DFT (r2SCAN) predicts that hexagonal Ru<sub>3</sub>Ir (P6<sub>3</sub>/mmc) has a resistivity times mean free path along worst axis of 5.68 ×10⁻¹⁶ Ω m².
DFT (r2SCAN) gives BaRh2Al5 (Immm) a resistivity times mean free path along worst axis of 21.5 ×10⁻¹⁶ Ω m².
DFT (r2SCAN) gives tetragonal HoOs<sub>2</sub>Si<sub>2</sub> (I4/mmm) a resistivity times mean free path along worst axis of 13.9 ×10⁻¹⁶ Ω m².
DFT (r2SCAN) predicts that Ba4Ag (I4/m) has a resistivity times mean free path along worst axis of 78.3 ×10⁻¹⁶ Ω m².
DFT (r2SCAN) gives monoclinic La<sub>4</sub>CAs (C2/c) a resistivity times mean free path along worst axis of 51.7 ×10⁻¹⁶ Ω m² and a spin polarisation of current of 17 %.
DFT (r2SCAN) gives orthorhombic PdPtGa (Pnma) a resistivity times mean free path along worst axis of 19.0 ×10⁻¹⁶ Ω m².
DFT (r2SCAN) predicts that Ba2Ni3As4 (Fmmm) has a resistivity times mean free path along worst axis of 573 ×10⁻¹⁶ Ω m².
r²SCAN+rVV10 gives orthorhombic ordered LaSb<sub>0.75</sub>As<sub>0.25</sub> (Cmmm) a resistivity times mean free path along worst axis of 309 ×10⁻¹⁶ Ω m².
DFT (r2SCAN) gives Ti3Nb2Ir (Cmmm) a resistivity times mean free path along worst axis of 11.5 ×10⁻¹⁶ Ω m².
DFT (r2SCAN) gives orthorhombic Ni<sub>5</sub>Pt (Cmmm) a resistivity times mean free path along worst axis of 6.09 ×10⁻¹⁶ Ω m² and a spin polarisation of current of 21 %.
DFT (r2SCAN) gives orthorhombic Ca<sub>3</sub>Ir<sub>2</sub>Zn<sub>9</sub> (Immm) a resistivity times mean free path along worst axis of 28.4 ×10⁻¹⁶ Ω m².
DFT (r2SCAN) gives monoclinic Rh<sub>2</sub>Zn (Cm) a resistivity times mean free path along worst axis of 16.4 ×10⁻¹⁶ Ω m².
DFT (r2SCAN) gives WIrB4 (P-6m2) a resistivity times mean free path along worst axis of 17.4 ×10⁻¹⁶ Ω m².
r²SCAN+rVV10 gives CaInTe2 (P4/mmm) a resistivity times mean free path along worst axis of 28.9 ×10⁻¹⁶ Ω m².
DFT (r2SCAN) predicts that CeRuH5 (Immm) has a resistivity times mean free path along worst axis of 383 ×10⁻¹⁶ Ω m² and a spin polarisation of current of 38 %.
DFT (r2SCAN) predicts that tetragonal Mn<sub>2</sub>Pt<sub>3</sub>Zn (P4/mmm) has a resistivity times mean free path along worst axis of 36.8 ×10⁻¹⁶ Ω m².
DFT (r2SCAN) predicts that MgZnAl14 (Amm2) has a resistivity times mean free path along worst axis of 8.12 ×10⁻¹⁶ Ω m².
DFT (r2SCAN) predicts that orthorhombic CaGaAl<sub>2</sub> (Pnma) has a resistivity times mean free path along worst axis of 74.2 ×10⁻¹⁶ Ω m².
DFT (r2SCAN) predicts that hexagonal CoGe (P6/mmm) has a resistivity times mean free path along worst axis of 48.4 ×10⁻¹⁶ Ω m².
DFT (r2SCAN) predicts that rhombohedral CaIr<sub>3</sub>Sn<sub>7</sub> (R-3c) has a resistivity times mean free path along worst axis of 77.8 ×10⁻¹⁶ Ω m².
DFT (r2SCAN) gives TiNbSnN (P-6m2) a resistivity times mean free path along worst axis of 26.7 ×10⁻¹⁶ Ω m².
DFT (r2SCAN) predicts that orthorhombic ScZnIn<sub>2</sub> (Ama2) has a resistivity times mean free path along worst axis of 20.9 ×10⁻¹⁶ Ω m².
DFT (r2SCAN) gives Sc8GaC4 (I4/m) a resistivity times mean free path along worst axis of 55.4 ×10⁻¹⁶ Ω m² and a spin polarisation of current of 4 %.
DFT (r2SCAN) gives tetragonal BaRh<sub>2</sub>AsP (I4mm) a resistivity times mean free path along worst axis of 18.4 ×10⁻¹⁶ Ω m².